Calculated properties

With DFT (r2SCAN), we obtain for monoclinic Nb₄CoPt₃Al₄ (Pm) a shortest center-to-vertex distance in the Pt coordination polyhedron of 2.412 Å and a d_max from Pt to its first coordination shell of 2.538 Å.